DFT results

r2SCAN + spin-orbit coupling run on CaPb3 (Pm-3m), n-type conduction (remark: The undoped crystal's own electrons and holes change the coefficient by 10 μV/K or more up to 10²⁰ per cm³ at 300 K, up to 10²¹ at 600 K and up to 10²¹ at 900 K, and the second set's often at heavier doping and lower temperature too. Those values hang on the overlap, and on giving electrons and holes the same relaxation time. r2SCAN can close a real gap. HSE06 gives these bands no gap) finished: highest power factor over relaxation time (300 K) = 39 ×10¹⁰ W/(m K² s), highest power factor over relaxation time (600 K) = 73 ×10¹⁰ W/(m K² s), highest power factor over relaxation time (900 K) = 61 ×10¹⁰ W/(m K² s)
r2SCAN+rVV10 run on Tl3BiTe (P21/m) finished: wavelength (dip in reflectance) = 660 nm, reflectance (dip in reflectance) = 52 %
HSE06 run on FeV(PO4)2F2 (P-1) finished: electronic permittivity = 4.10, refractive index = 2.03, birefringence = 0.379, reflectance below the gap = 0.115, electronic polarisability = 19.7 Å³ per formula unit
r2SCAN run on Ti12PtSn3 (Pmmm) finished: states at the Fermi level = 0.76 per eV per atom
r2SCAN shifted to the HSE06 gap run on La8O8Te3Se (P4/mmm) finished: onset of direct absorption at 1 per μm = 2.96 eV, calculated onset above band gap = 0.22 eV, onset of direct absorption at 10 per μm = 3.13 eV, direct absorption at 589 nm = 0.00 per μm, efficiency of an ideal solar cell 0.5 μm thick by direct absorption = 4.8 %
r2SCAN+rVV10 run on GeBi2Te4/PtSTe bilayer finished: binding energy = 14.9 meV/Å², spacing = 3.70 Å, interface dipole = 0.0861 eV
r2SCAN+rVV10 run on Zr3TiTe20 (Amm2) finished: states at Fermi level with spin-orbit coupling = 0.02 per eV per atom
r2SCAN+rVV10 run on film of Ho2O2Se(01-11) on RbLuS2(10-11) finished: work of separation = 0.89 J/m², shortest distance across = 2.20 Å, interface dipole = 1.17 eV
r2SCAN+rVV10 run on film of arsenic trisulfide (010) on cuprous oxide (110) finished: shortest distance across = 2.13 Å, interface dipole = -0.11 eV
r2SCAN+rVV10 run on BaAg2SiSe2S2 (C2) finished: bulk modulus = 47 GPa
r2SCAN+rVV10 run on Cs2BaThSe4 (P2/m) finished: mean Bader charge (Cs) = 0.78 e, mean Bader charge (Ba) = 1.43 e, mean Bader charge (Th) = 2.25 e, mean Bader charge (Se) = -1.31 e
r2SCAN+rVV10 run on C16H16HgN2O8S2 (P-1) finished: energy above hull = 429 meV/atom, cohesive energy = 4.62 eV/atom, density = 2.30 g/cm³, formation energy with spin-orbit coupling = -0.173 eV/atom
PET-OMat-S (machine-learned potential) run on Ti3Mo2Pt (P4/mmm), 6 GPa (remark: without LO-TO splitting) finished: highest zone-center phonon = 289 cm⁻¹
r2SCAN run on NiPd2In3 (P3m1) finished: density of states within about 0.2 eV of the Fermi level = 0.442 states/eV per atom
r2SCAN run on Ta6Nb5Al (Immm) finished: formation energy = 0.0 eV per atom
r2SCAN+U shifted to the HSE06 gap run on La4MgMo2O12 (P-1) finished: calculated onset above band gap = 0.27 eV, onset of direct absorption at 10 per μm = 3.93 eV, direct absorption at 589 nm = 0.22 per μm, efficiency of an ideal solar cell 0.5 μm thick by direct absorption = 9.7 %
r2SCAN+rVV10 run on film of Th2N2Te(101) on In4Sn3O12(001) finished: work of separation = 1.62 J/m², shortest distance across = 2.00 Å, interface dipole = -2.13 eV
r2SCAN run on KNaNdTaO5 (P4/nmm) finished: rms displacement at 298 K (K, c) = 0.208 Å, rms displacement at 298 K (K, perpendicular to c) = 0.127 Å, rms displacement at 298 K (Na, c) = 0.093 Å, rms displacement at 298 K (Na, perpendicular to c) = 0.094 Å, rms displacement at 298 K (Nd, c) = 0.084 Å, rms displacement at 298 K (Nd, perpendicular to c) = 0.069 Å
r2SCAN+rVV10 run on amorphous Ti23.3La12O64.7 (remark: a learned potential made the glass; this method failed its lab check; its conductivities tend to be low) finished: Allen-Feldman thermal conductivity (100 K) = 0.423 W/(m K), Allen-Feldman thermal conductivity (150 K) = 0.601 W/(m K), Allen-Feldman thermal conductivity (200 K) = 0.731 W/(m K), Allen-Feldman thermal conductivity (250 K) = 0.824 W/(m K), Allen-Feldman thermal conductivity (400 K) = 0.975 W/(m K), Allen-Feldman thermal conductivity (500 K) = 1.02 W/(m K)
r2SCAN+rVV10 run on Tl5USe5 (C2/m) finished: magnetic moment = 0.0 μB per atom
r2SCAN with HSE06 band edges run on Hf3ZrO8 (P1), niobium substituting for zirconium finished: unpaired electrons (charge +1) = 0.00, unpaired electrons (charge 0) = 1, unpaired electrons (charge -1) = 2
r2SCAN run on TiNb2B6 (P6/mmm) finished: interband ε2 (3 eV) = 11, interband ε2 (5 eV) = 10
r2SCAN run on ScZr4Zn (C2/c) finished: resistivity times mean free path along worst axis = 24.2 ×10⁻¹⁶ Ω m²
r2SCAN run on YPdPb (P-62m) finished: field gradient Vzz (Y) = -2.56 ×10²¹ V/m², field gradient's asymmetry (Y) = 0.17, field gradient Vzz (Pb) = -20.7 ×10²¹ V/m², field gradient's asymmetry (Pb) = 0.23
Boltzmann equation in r2SCAN+rVV10 run on Ca3Al2P4 (C2/c) finished: share of the lattice thermal conductivity that is tunnelling between modes at 300 K by the Boltzmann equation in r2SCAN = 10.71 %, ratio of the lattice thermal conductivity in r2SCAN with dispersion forces at 300 K in the best direction to that in the worst = 1.4, lattice thermal conductivity in r2SCAN with dispersion forces at 300 K in the worst direction = 2.56 W/(m K), mean width of the phonons, as a share of their frequency, in r2SCAN with dispersion forces at 300 K = 1.6 %, mean lattice thermal conductivity at 300 K by the Boltzmann equation in r2SCAN = 3.13 W/(m K)
r2SCAN+rVV10 run on P-3m1 HfS2(0001) on R-3m CdCN2(11-20) finished: work of separation = 0.350 J/m², shortest distance across = 2.79 Å, interface dipole = 0.272 eV
r2SCAN run on Sr32Ge7RuN32(010) (C2) finished: surface energy = 0.9 J/m²
HSE06 run on Ba8Zr3TiSe2S14 (Cmmm) finished: calculated band gap = 1.0 eV
r2SCAN+rVV10 run on LiHf3Se6 (P-31m) finished: volume = 23 Å³ per atom
r2SCAN run on Ti3Fe4Al (P4/mmm) finished: shear modulus = 114 GPa, Young's modulus = 288 GPa, Poisson ratio = 0.26, density = 6.62 g/cm³, hydrostatic bulk modulus = 204 GPa, universal anisotropy index = 0.28
r2SCAN run on Ti3CrCo2 (Cmmm) finished: reflectance (450 nm) = 54 %, reflectance (550 nm) = 52 %, reflectance (633 nm) = 53 %, reflectance (650 nm) = 53 %
r2SCAN + spin-orbit coupling run on Ti(AsO4)F (C2/c), electrons finished: Seebeck coefficient at 600 K (doping 1e+18 per cm³) = -780 μV/K, Seebeck coefficient at 600 K (doping 1e+19 per cm³) = -582 μV/K, Seebeck coefficient at 600 K (doping 1e+20 per cm³) = -384 μV/K, Seebeck coefficient at 600 K (doping 1e+21 per cm³) = -192 μV/K